{"formula": "Ta4W18SbP", "sg": "P4mm, tetragonal", "xc": "GGA-PBEsol", "cell volume [Å³]": 386.4, "number of formula units Z": 1}
{"formula": "Sr4V2O9", "sg": "P-3c1, trigonal", "xc": "r2SCAN meta-GGA", "cell volume [Å³]": 425.1, "number of atoms in the cell": 30}